First-principles data

| compound | symmetry | theory | result |
|---|---|---|---|
| IrAgCs2F6 | Fm-3m, #225 | r2SCAN | electron effective mass m* 0.82 m_0 |
| Ti2MoGe2Si4 | C222 | LAK | density of states within about 0.2 eV of the Fermi energy 0.277 states/eV per atom |